First-principles data

orthorhombic uranium diantimonide (USb₂) (Pnma, No. 62) | PBEsol (remark: another spin order may be lower) | net magnetic moment 2.11 μB/formula unit
UNiAs2 (P4/nmm) | r2SCAN | net moment per formula unit 0.00 μB
parkerite-type Rh₃Bi₂Se₂ | r2SCAN | total spin moment per formula unit 0.00 μB
NbIrGa (F-43m) | PBE | total spin moment 0.00 μB per formula unit
ScGa(PO4)2 (I-4m2) | r2SCAN | magnetic moment 0.00 μB per formula unit
tetragonal CsPt₂Ga (I-42d, No. 122) | r²SCAN+rVV10 | magnetic moment 0.00 μB per formula unit
hexagonal CoCu (P-6m2, No. 187) | PBE | total magnetization 1.55 μB per formula unit
GeSbSe (P-3m1) | r²SCAN+rVV10 | total magnetization 0.00 μB per formula unit
rhombohedral potassium chromium disulfide (KCrS₂) (R-3m, No. 166) | PBEsol+U | magnetic moment per formula unit 3.0 μB
C15b ZrNi₅ | r2SCAN | total magnetic moment 1.55 μB/formula unit
monoclinic Mn₂FeO₄ (C2/c, No. 15) | r2SCAN | total magnetization 0.00 μB per formula unit
monoclinic triiron tetraselenide (Fe₃Se₄) (C2/m, No. 12) | WC (remark: other calculations of this phase find no net moment) | net moment per formula unit 2.88 μB
BiInS2 (R-3m) | HSE06 | magnetic moment 0.00 μB/formula unit
1T-tantalum carbosulfide | r²SCAN+rVV10 | net moment per formula unit 0.00 μB
hexagonal Zr₂IBr₃ (P-6m2, No. 187) | r²SCAN+rVV10 | total magnetic moment 0.00 μB/formula unit
K2NiF4-type distrontium ruthenate | LAK (remark: other calculations of this phase find no net moment) | total spin moment 2.00 μB per formula unit
AgBiOS (P4/nmm) | r²SCAN+rVV10 | net magnetic moment 0.00 μB per formula unit
Fe3AlSi2 (P4/mmm) | r2SCAN (remark: the magnetic order is undecided) | net magnetic moment 1.22 μB/formula unit
rhombohedral Li₄RuCo₃O₈ (R-3m, No. 166) | LDA (remark: another spin order may be lower) | M_tot per f.u. 0.64 μB
hexagonal TlMo₃Se₃ (P6₃/m, No. 176) | r2SCAN | total spin moment per formula unit 0.00 μB
cubic ThHO (F-43m, No. 216) | r²SCAN+rVV10 (remark: the magnetic order is undecided) | total magnetization 0.5 μB per formula unit
rhombohedral MgAl₂TiO₆ (R3, No. 146) | r2SCAN | total magnetic moment per formula unit 0.00 μB
orthorhombic K₂FeSe₂ (Ibam, No. 72) | HSE06 (remark: other calculations of this phase find no net moment) | total magnetic moment 4.0 μB/formula unit
InGaTeO6 (P321) | r2SCAN | M_tot per f.u. 0.00 μB
tetragonal KNaCoO₃ (I4mm, No. 107) | r²SCAN+U | total magnetic moment per formula unit 0.00 μB
monoclinic GaAl₃O₆ (Cm, No. 8) | HSE06 | total spin moment 0.00 μB per formula unit
triclinic CrSn₂V₃(PO₄)₆ (P1, No. 1) | r²SCAN+U | magnetic moment 7.00 μB/formula unit
tetragonal Ta₂Ni₉Ag (P4/mmm, No. 123) | r2SCAN | net magnetic moment 0.00 μB/formula unit
orthorhombic Cs₂MnTaS₄ (Fddd, No. 70) | r²SCAN+rVV10 | net moment per formula unit 4.0 μB
orthorhombic La₃Al₂Sn₃ (Cmcm, No. 63) | r2SCAN | total magnetic moment 0.89 μB/formula unit
orthorhombic Mg₁₅SnSe₈S₈ (Fmm2, No. 42) | r²SCANh | magnetic moment per formula unit 0.00 μB
monoclinic TiV (P2₁/m, No. 11) | r²SCAN+rVV10 | M_tot per f.u. 0.00 μB